Computed values

* HfZrB3 [Cmcm]: r2SCAN Hf 5d projected DOS at the Fermi level (states/eV per Hf atom) 0.59, Zr 4d projected DOS at the Fermi level (states/eV per Zr atom) 0.29, B 2p projected DOS at the Fermi level (states/eV per B atom) 0.069
* CrFe2Pd9 [P4/mmm]: r2SCAN Cr 3d projected DOS at the Fermi level (states/eV per Cr atom) 1.24, Fe 3d projected DOS at the Fermi level (states/eV per Fe atom) 0.53, Pd 4d projected DOS at the Fermi level (states/eV per Pd atom) 0.63
* Ba₂Pt₅P [I4mm]: r2SCAN Ba 5d projected DOS at the Fermi level (states/eV per Ba atom) 0.089, Pt 5d projected DOS at the Fermi level (states/eV per Pt atom) 0.18, P 3p projected DOS at the Fermi level (states/eV per P atom) 0.14
* La₃WC₃ [Cmcm]: r2SCAN La 5d projected DOS at the Fermi level (states/eV per La atom) 0.38, La 4f projected DOS at the Fermi level (states/eV per La atom) 0.032, W 5d projected DOS at the Fermi level (states/eV per W atom) 0.24, C 2p projected DOS at the Fermi level (states/eV per C atom) 0.069